We ran DFT (r2SCAN) on H at an interstitial site in CaF2 in Fm-3m and found that its (+/-) defect level above the top of the valence band is 4.86 eV.
We ran r2SCAN with HSE06 band edges on a native O interstitial in Ba2Ti4O9F2 in C2/m (remark: further charges may be stable) and found that its (3+/0) defect level above the top of the valence band is 0.86 eV, its (3+/0) defect level below the bottom of the conduction band is 3.25 eV, its (0/2-) defect level above the top of the valence band is 2.51 eV and its (0/2-) defect level below the bottom of the conduction band is 1.60 eV.
When a Br dopant on a S site in AgPS in Pnma is calculated with r2SCAN with HSE06 band edges, the (+/0) defect level above the top of the valence band is 0.41 eV, the (+/0) defect level below the bottom of the conduction band is 0.48 eV, the (0/-) defect level above the top of the valence band is 0.60 eV and the (0/-) defect level below the bottom of the conduction band is 0.29 eV.
We ran r2SCAN with HSE06 band edges on a vacant O site in Y4Zr3O12 in P-1 (lattice site 2i, frac. coords [0.17, 0.43, 0.57]) (remark: further charges may be stable) and found that its (-/2-) defect level above the top of the valence band is 5.10 eV and its (-/2-) defect level below the bottom of the conduction band is 0.73 eV.
We ran DFT (r2SCAN) on Se on As's site next to Si on Ga's site in zinc-blende GaAs in F-43m and found that its (2+/0) defect level above the top of the valence band is 0.87 eV.
We ran DFT (r2SCAN) on N on O's site next to a vacancy of O in bixbyite In2O3 in Ia-3 (remark: the host may rearrange around N_O–v_O(+4)) and found that its (4+/+) defect level above the top of the valence band is 0.15 eV.
We ran DD-RSH-CAM on a F dopant on a Te site in Cs2Te2 in Pbam and found that its (+/0) defect level above the top of the valence band is 0.78 eV, its (+/0) defect level below the bottom of the conduction band is 1.64 eV, its (0/-) defect level above the top of the valence band is 0.88 eV and its (0/-) defect level below the bottom of the conduction band is 1.54 eV.
We ran hybrid DFT (HSE06) on a vacant Si site complexed with O at an interstitial site in beta-Si3N4 (remark: v_Si–O_i(+2) can rearrange into a lower defect; v_Si–O_i(0) can rearrange into a lower defect; v_Si–O_i can rearrange into a lower defect) and found that its (2+/0) defect level above the top of the valence band is 0.92 eV and its (2+/0) defect level below the bottom of the conduction band is 4.86 eV.
We ran hybrid DFT (HSE06) on Be on Si's site next to Mg on Si's site in 4H-SiC in P63mc (remark: at or just beyond a band edge in HSE06) and found that its (+/0) defect level above the top of the valence band is -0.04 eV and its (+/0) defect level below the bottom of the conduction band is 3.18 eV.
When a Si dopant on an As site in ZnAs in Pbca is calculated with DD-RSH-CAM, the (0/-) defect level above the top of the valence band is 0.00 eV and the (0/-) defect level below the bottom of the conduction band is 0.86 eV.
We ran r2SCAN with HSE06 band edges on a vacant F site in BaSr2AlO4F in I4/mcm and found that its (+/0) defect level above the top of the valence band is 3.20 eV, its (+/0) defect level below the bottom of the conduction band is 2.92 eV, its (0/-) defect level above the top of the valence band is 4.77 eV and its (0/-) defect level below the bottom of the conduction band is 1.35 eV.
We ran r2SCAN with HSE06 band edges on a Ca dopant on an Y site in B1 YN and found that its (0/-) defect level above the top of the valence band is 0.00 eV and its (0/-) defect level below the bottom of the conduction band is 1.10 eV.
We ran hybrid DFT (HSE06) on a native Sc interstitial in Lu3ScO6 in R-3 and found that its (3+/2+) defect level above the top of the valence band is 4.05 eV, its (3+/2+) defect level below the bottom of the conduction band is 1.90 eV, its (2+/+) defect level above the top of the valence band is 4.46 eV, its (2+/+) defect level below the bottom of the conduction band is 1.49 eV, its (+/0) defect level above the top of the valence band is 5.48 eV and its (+/0) defect level below the bottom of the conduction band is 0.48 eV.
When a Ti dopant on a Ge site in α-quartz GeO2 in P3121 is calculated with PBE0, the (+/0) defect level above the top of the valence band is 0.64 eV.
When Al on Te's site in AgAlTe2 in I-42d is calculated with hybrid DFT (HSE06), the (+/0) defect level above the top of the valence band is 0.60 eV, the (+/0) defect level below the bottom of the conduction band is 1.52 eV, the (0/-) defect level above the top of the valence band is 0.94 eV and the (0/-) defect level below the bottom of the conduction band is 1.17 eV.
We ran hybrid DFT (HSE06) on a S dopant on an O site in Gd2S3-type Y2O3 (multiplicity 4, Wyckoff letter c, fractional position 0.03, 0.25, 0.39) (remark: further charges may be stable) and found that its (4+/2+) defect level above the top of the valence band is 1.19 eV, its (4+/2+) defect level below the bottom of the conduction band is 3.09 eV, its (2+/0) defect level above the top of the valence band is 1.39 eV and its (2+/0) defect level below the bottom of the conduction band is 2.89 eV.